tetragonal TaRhO4 (I41md, no. 109) (temperature: 300) was studied in r2SCAN meta-GGA, where its lattice thermal conductivity along c at 300 K by the Boltzmann equation in r2SCAN equals 14.92 W/(m K).